First-principles data

At the r2SCAN+rVV10 and r2SCAN level, BaGa2GeSe6 in P1 (remark: signs depend on the cell's orientation) shows a piezoelectric stress coefficient (e31) of -0.07 C/m², a piezoelectric stress coefficient (e32) of -0.04 C/m², a piezoelectric stress coefficient (e33) of -0.43 C/m², a piezoelectric stress coefficient (e34) of -0.25 C/m², a piezoelectric stress coefficient (e35) of -0.06 C/m² and a piezoelectric stress coefficient (e36) of -0.15 C/m².